Simulation summary

[HSE06+D3(BJ)] α-As₂Se₃, ε_biax = +2.25% in the (010) plane: calculated band-gap energy = 2.11 eV [measured: unstrained As2Se3 (P21/c): band gap = 1.8 eV]
[DFT-r2SCAN] Zr5Ge4 [P41212]: mean atomic volume = 19.3 Å³ per atom